Within DFT-r2SCAN, IrRuSc₄ (P4/mmm, No. 123) is found to have an elastic tensor component C11 of 146 GPa, an elastic tensor component C12 of 60.6 GPa, an elastic tensor component C13 of 54.7 GPa, an elastic tensor component C33 of 94.2 GPa, an elastic tensor component C44 of 42.7 GPa and an elastic tensor component C66 of 33.8 GPa.